Simulation summary

Calculations on HgIn2Se4 (I-4) with r²SCAN+rVV10 yield a density of 6.20 g/cm3, a decomposition energy ΔEd (compound minus competing phases) of -22 meV per atom and a cohesive energy per atom of 2.98 eV atom⁻¹. Experimentally, it has a density of 6.3 g/cm³ (defect chalcopyrite).
With r2SCAN, we obtain for MoTi4SiB2 (I4/mcm) a density of 5.31 g/cm3, a decomposition energy ΔEd (compound minus competing phases) of -15 meV per atom, a cohesive energy per atom of 5.93 eV atom⁻¹ and a Fermi-level density of states of 0.72 per eV per atom.
Calculations on ZnTl6S4 (P6_3mc) with r²SCAN+rVV10 yield a density of 7.69 g/cm3, a decomposition energy ΔEd (compound minus competing phases) of 82 meV per atom and a cohesive energy per atom of 2.99 eV atom⁻¹.
With r2SCAN, we obtain for NaFeF3 (Cmcm) a density of 3.89 g/cm3, a decomposition energy ΔEd (compound minus competing phases) of 30 meV per atom and a cohesive energy per atom of 4.29 eV atom⁻¹.
With r2SCAN, we obtain for GaCuGe2P4 (I-4) a density of 4.32 g/cm3, a decomposition energy ΔEd (compound minus competing phases) of -13 meV per atom and a cohesive energy per atom of 3.75 eV atom⁻¹.
Calculations on MnN2H6Br2 (C2/m) with r²SCAN+rVV10 yield a density of 2.99 g/cm3, a decomposition energy ΔEd (compound minus competing phases) of -44 meV per atom and a cohesive energy per atom of 3.42 eV atom⁻¹.
Calculations on ThGeTe (P4/nmm) with r²SCAN+rVV10 yield a density of 8.79 g/cm3, a decomposition energy ΔEd (compound minus competing phases) of 37 meV per atom, a cohesive energy per atom of 5.42 eV atom⁻¹ and a Fermi-level density of states of 0.18 per eV per atom. In the lab, ThGeTe (tetragonal) shows a density of 8.97 g/cm³ (powder, X-ray density).
Calculations on TcLi2N3 (C2/m) with r2SCAN yield a density of 4.65 g/cm3, a cohesive energy per atom of 4.12 eV atom⁻¹ and a Fermi-level density of states of 0.055 per eV per atom.
With r²SCAN+U, we obtain for Co3MgLi2O8 (C2/m) a density of 4.27 g/cm3 and a decomposition energy ΔEd (compound minus competing phases) of 94 meV per atom.
Calculations on CrSbSe3 (chromium antimony triselenide) (Pnma) with r2SCAN yield a density of 5.62 g/cm3, a decomposition energy ΔEd (compound minus competing phases) of -21 meV per atom and a cohesive energy per atom of 3.30 eV atom⁻¹.
Calculations on Rb2Te (rubidium telluride) (P6_222) with r²SCAN+rVV10 yield a density of 4.00 g/cm3, a decomposition energy ΔEd (compound minus competing phases) of 122 meV per atom and a cohesive energy per atom of 2.46 eV atom⁻¹. In experiments on Rb2Te (phase not stated), the density is 3.62 g/cm³ (pycnometric).
With r2SCAN, we obtain for β-calcium a density of 1.54 g/cm3. Experimentally, it has a density of 1.483 g/cm³ (bcc, 773 K, X-ray).